[r2SCAN + SOC] ZnSnAsP (I212121), holes (remark: The undoped crystal's own electrons and holes change the coefficient by 10 μV/K or more up to 10¹⁸ per cm³ at 900 K, and the second set's often at heavier doping and lower temperature too. Those values hang on the gap, and on giving electrons and holes the same relaxation time. r2SCAN usually makes a gap too narrow. HSE06 gives these bands a gap of 1.13 eV): maximum power factor divided by relaxation time at 300 K with a Seebeck coefficient magnitude of at least 100 μV/K = 8.8 ×10¹⁰ W/(m K² s), maximum power factor divided by relaxation time at 600 K with a Seebeck coefficient magnitude of at least 100 μV/K = 36 ×10¹⁰ W/(m K² s)
[r2SCAN + SOC] CaScCo4 (F-43m): μ_orb of Ca (spins ∥ a) = -0.002 μB, μ_orb of Sc (spins ∥ a) = -0.012 μB, μ_orb of Co (spins ∥ a) = 0.088 μB
[r2SCAN+U] Ba₂Mn₂AlF₁₁ (P3₂, trigonal): mean atoms-in-molecules (AIM) charge on Ba = 1.76 e, mean atoms-in-molecules (AIM) charge on Mn = 1.64 e, mean atoms-in-molecules (AIM) charge on Al = 2.63 e, mean atoms-in-molecules (AIM) charge on F = -0.86 e
[r2SCAN meta-GGA] SrGa₄O₇ (Pmn2₁, orthorhombic): one-dimensional r.m.s. amplitude of vibration of strontium atoms at 298 K = 0.135 angstrom, one-dimensional r.m.s. amplitude of vibration of gallium atoms at 298 K = 0.090 angstrom, one-dimensional r.m.s. amplitude of vibration of oxygen atoms at 298 K = 0.112 angstrom
[r2SCAN+rVV10] monolayer PtSe2 on ZrTe2: energy per unit area to separate the interface into unrelaxed slabs = 0.256 J/m², sheet-to-surface distance = 3.48 angstrom, WF of the contact = 5.04 eV, vacuum level change (sheet-covered minus bare surface) = -0.000353 eV
[AM05] Ni₂SnSb (P-6m2, hexagonal), V(Ni)⁰, 32-atom cell, from the pure elements (remark: doubtful: it includes the strain energy of another functional's geometry): formation energy E_f = 0.94 eV
[GGA-PBEsol] SrHfV₂O₈ (C2/m, monoclinic): minimum optical phonon frequency ω_min at the Γ point (imaginary modes negative) = 38.90 cm⁻¹, direction-averaged optical dielectric constant = 3.878, long-wavelength index of refraction (isotropic average) = 1.969
[r2SCAN+rVV10] Fm-3m LiCl(100) on Pm-3m K3AuO(110), fit 2: interface separation energy = 0.398 J/m², closest atomic contact across the interface = 1.75 angstrom, interfacial dipole shift = 1.27 eV
[r2SCAN+rVV10] I-42d SiO2(101) on Cmc21 Si2N2O(010): closest atomic contact across the interface = 1.63 angstrom
[PET-OMAD-S+D3(BJ) (machine-learned potential)] C2HgN2 (I-42d), at 0.5 GPa: minimum optical phonon frequency ω_min at the Γ point (imaginary modes negative) = 35.46 cm⁻¹
[r2SCAN+rVV10] Ca(NH3)2Br2 (C2/m): VB1–VB2 splitting = 0.28 eV
[r2SCAN+rVV10] Ca2AuSb (P4/mmm): electric field gradient Vzz at Ca = -0.66 ×10²¹ V/m², electric field gradient asymmetry η at the calcium nucleus = 0.96, magnitude of CQ(Ca) = 0.649 MHz, Ca NQR frequency ν_NQR (highest line) = 0.125 MHz, electric field gradient Vzz at Sb = 6.69 ×10²¹ V/m², electric field gradient asymmetry η at the antimony nucleus = 0.00